formula & space group & method & result \\
\hline
Ba2PdUO6 & C2/m & r²SCAN & field gradient Vzz (Ba) -6.09 ×10²¹ V/m²; field gradient's asymmetry (Ba) 0.38; quadrupole coupling size (Ba) 34.8 MHz; highest NQR line (Ba) 17.8 MHz; field gradient Vzz (U) 21.5 ×10²¹ V/m²; field gradient's asymmetry (U) 0.83 \\
Ag4Zn3Ga & P4/mmm & r²SCAN & field gradient Vzz (Ga) -1.41 ×10²¹ V/m²; field gradient's asymmetry (Ga) 0.00; quadrupole coupling size (Ga) 5.83 MHz; highest NQR line (Ga) 2.91 MHz \\
Ca3ZnAl & Cmcm & r²SCAN & field gradient Vzz (Zn) -0.35 ×10²¹ V/m²; field gradient's asymmetry (Zn) 0.10; quadrupole coupling size (Zn) 1.03 MHz; highest NQR line (Zn) 0.308 MHz; field gradient Vzz (Al) 0.23 ×10²¹ V/m²; field gradient's asymmetry (Al) 0.22 \\
BaPdF5 & C2/c & r²SCAN & field gradient Vzz (Ba) -3.51 ×10²¹ V/m²; field gradient's asymmetry (Ba) 0.12; quadrupole coupling size (Ba) 20.1 MHz; highest NQR line (Ba) 10.1 MHz \\